{"formula": "orthorhombic GdScO₃", "sg": "#74", "xc": "r2SCAN", "Gd-site V_zz [×10²¹ V/m²]": -20.0, "asymmetry parameter η of the Gd EFG tensor": 0.63, "magnitude of the Gd quadrupole coupling constant [MHz]": 616, "highest Gd NQR frequency [MHz]": 328, "Sc-site V_zz [×10²¹ V/m²]": -2.36, "asymmetry parameter η of the Sc EFG tensor": 0.99}
{"formula": "cubic Ni₃Cu", "sg": "#221", "case": "absolute temperature 300 K", "xc": "r2SCAN", "upper cut-off frequency enclosing 50% of the integrated spectral thermal conductivity κ(ω) [1/cm]": 160, "upper cut-off frequency enclosing 90% of the integrated spectral thermal conductivity κ(ω) [1/cm]": 221}
{"formula": "tetragonal CdIn₂SnAs₄", "sg": "#121", "case": "absolute temperature 600 K", "xc": "r2SCAN+rVV10", "phonon frequency below which 50% of the heat is carried for a grain size of 100 nm [1/cm]": 41, "phonon frequency below which 90% of the heat is carried for a grain size of 100 nm [1/cm]": 108}
{"formula": "orthorhombic GaAl₃Sb₄", "sg": "#25", "case": "point defect As_Sb (next to 3 Al and 1 Ga), 1 in every 16 substituted", "xc": "HSE06", "substitution energy E_sub [eV]": -0.44}
{"formula": "tetragonal MgRu₂Sn₂", "sg": "#127", "xc": "PBEsol", "density of states N(E) averaged over approximately E_F ± 0.4 eV [states/eV per atom]": 0.412}
{"formula": "rhombohedral Al₄Si", "sg": "#166", "xc": "r2SCAN", "rms Fermi velocity [10⁵ m/s]": 14.26, "a-axis plasma energy ħω_p [eV]": 11.17, "plasma frequency ω_p along b [eV]": 11.17, "plasma energy along the c direction [eV]": 11.00}
{"formula": "orthorhombic La₃AuGe₃", "sg": "#44", "xc": "r2SCAN", "G [GPa]": 37.8, "modulus of elasticity [GPa]": 96.4, "ν": 0.28, "calculated density [g/cm^3]": 7.58, "bulk modulus [GPa]": 71.7, "universal anisotropy": 0.28}
{"formula": "RbMgVBr6", "sg": "C2", "xc": "r2SCAN+U+rVV10", "effective density of states in the valence band at 300 K [cm⁻³]": 7.3e+20, "E(VB) − E(VB−1) in the spin channel of the valence-band maximum [eV]": 0.01, "absolute energy difference between the majority- and minority-spin VBMs [eV]": 0.46}
{"formula": "orthorhombic BaCaCu₂AsSb", "sg": "#25", "case": "SL with (m, n) = (2, 2)", "xc": "PET-OMat-S (machine-learned potential)", "isotropic shear modulus μ (Hill approximation) [GPa]": 30.27, "VRH-averaged elastic modulus E [GPa]": 75.77, "Poisson's ratio (Voigt–Reuss–Hill average)": 0.252, "speed of sound (longitudinal, polycrystalline) [km s⁻¹]": 4.061, "transverse elastic wave velocity in the polycrystal [km s⁻¹]": 2.339, "elastic Debye temperature θ_D [K]": 264.2}
{"formula": "Ca3S2Se", "sg": "P-3m1", "xc": "MS-B86bl", "cell volume per atom [Å³ per atom]": 25.1}
{"formula": "orthorhombic RbNbWO₆", "sg": "#74", "xc": "r2SCAN", "average volume of rubidium atoms by Bader partitioning [Å³]": 29.9, "average volume of niobium atoms by Bader partitioning [Å³]": 8.8, "average volume of tungsten atoms by Bader partitioning [Å³]": 8.5, "average volume of oxygen atoms by Bader partitioning [Å³]": 15.2}
{"formula": "tetragonal WCrPt₆", "sg": "#123", "xc": "r2SCAN", "μ_0M_s [T]": 0.42, "spin polarization at the Fermi level [%]": 54}
{"formula": "trigonal Pd₂InTe₃", "sg": "#164", "xc": "r2SCAN+rVV10", "cell volume per atom [Å³ per atom]": 24.5}
{"formula": "tetragonal Y₄AuAl₃", "sg": "#123", "xc": "r2SCAN", "E_f [eV atom⁻¹]": -0.55}
{"formula": "monoclinic HfVSi₂O₇", "sg": "#5", "case": "absolute temperature 300 K", "xc": "r2SCAN+U", "cubic anharmonic force as a percentage of the harmonic force at classical thermal displacements": 14, "four-phonon percentage of the total scattering rate of heat-carrying phonons": 14, "coherence contribution to lattice thermal conductivity in percent": 4}
{"formula": "monoclinic Be₃(PO₄)₂", "sg": "#15", "xc": "r2SCAN", "bandgap pressure coefficient α_P [meV/GPa]": 48.0, "computed change in band gap per unit volumetric strain [eV]": -5.30, "computed derivative of the smallest direct gap with respect to ln V [eV]": -6.35, "bulk modulus [GPa]": 110}